Calculated properties

## CdHg3S4 in P-43m
PET-OMAD-S (machine-learned potential) results
transverse wave speed c$_T$ in a polycrystalline solid: 1.459 km s⁻¹
θ$_D$^el: 167.4 K